Computed values

With r²SCAN, we obtain for Au5 Ga30 Pr1 Y4 (P4/m) a conventional cell volume (40 atoms) of 767.6 Å³.
With r²SCAN, we obtain for Y2CuGe6 (Amm2) a volume of the unit cell (Z = 2) of 350.1 Å³ and a volume per atom of 19.45 Å³.
With LDA, we obtain for Bi1 Sb1 Se2 Te1 (Cm) a unit cell volume (20 atoms) of 572.3 Å³.
Calculations on Bi2 Mg1 Rb2 Yb1 (P-4m2) with r2SCAN+rVV10 yield a unit cell volume (Z = 1) of 228.4 Å³ and a volume per atom of 38.07 Å³.
With PBEsol, we obtain for Cs1 Eu1 Ga4 H4 (P2/m) a cell volume V of 169.9 Å³ and a number of atoms in the cell of 10.
With PBEsol, we obtain for Pb3 S8 Sn1 (R-3) a volume of the unit cell (hexagonal axes) of 950.6 Å³ and a number of atoms in the cell of 36.
Calculations on Be15 Ca1 Hg16 Te32 (I-4) with HSEsol yield a cell volume V of 3552 Å³ and a number of atoms in the cell of 128.
With r²SCAN, we obtain for Pb2ZnSSe2 (I4mm) a unit cell volume of 308.9 Å³ and a number of atoms in the cell of 12.